r2SCAN gives LaYRhGe (space group Amm2, No. 38) a spectral reflectance R(λ) at 450 nm of 45 %, a spectral reflectance R(λ) at 550 nm of 46 %, a spectral reflectance R(λ) at 633 nm of 49 % and a spectral reflectance R(λ) at 650 nm of 50 %. r2SCAN predicts that WSi (space group P2_13, No. 198) has a spectral reflectance R(λ) at 450 nm of 43 %, a spectral reflectance R(λ) at 550 nm of 36 %, a spectral reflectance R(λ) at 633 nm of 38 % and a spectral reflectance R(λ) at 650 nm of 39 %. r2SCAN gives La2Pd4Pt2Si (space group I4/mmm) a spectral reflectance R(λ) at 450 nm of 45 %, a spectral reflectance R(λ) at 550 nm of 46 %, a spectral reflectance R(λ) at 633 nm of 52 % and a spectral reflectance R(λ) at 650 nm of 53 %. r2SCAN gives Nb2Ni9Ga (space group P4/mmm, No. 123) a spectral reflectance R(λ) at 450 nm of 62 %, a spectral reflectance R(λ) at 550 nm of 62 %, a spectral reflectance R(λ) at 633 nm of 63 % and a spectral reflectance R(λ) at 650 nm of 63 %. r2SCAN predicts that ScNiPdZn (space group F-43m, No. 216) has a spectral reflectance R(λ) at 450 nm of 43 %, a spectral reflectance R(λ) at 550 nm of 49 %, a spectral reflectance R(λ) at 633 nm of 54 % and a spectral reflectance R(λ) at 650 nm of 55 %. r2SCAN gives Nb2NiGe2 (space group C2/m) a spectral reflectance R(λ) at 450 nm of 49 %, a spectral reflectance R(λ) at 550 nm of 51 %, a spectral reflectance R(λ) at 633 nm of 54 % and a spectral reflectance R(λ) at 650 nm of 53 %. r2SCAN predicts that Ca5Ag4 (space group C2/m, No. 12) has a spectral reflectance R(λ) at 450 nm of 65 %, a spectral reflectance R(λ) at 550 nm of 70 %, a spectral reflectance R(λ) at 633 nm of 70 % and a spectral reflectance R(λ) at 650 nm of 70 %. r2SCAN predicts that Ni3AuBi8 (space group R-3) has a spectral reflectance R(λ) at 450 nm of 68 %, a spectral reflectance R(λ) at 550 nm of 68 %, a spectral reflectance R(λ) at 633 nm of 68 % and a spectral reflectance R(λ) at 650 nm of 69 %.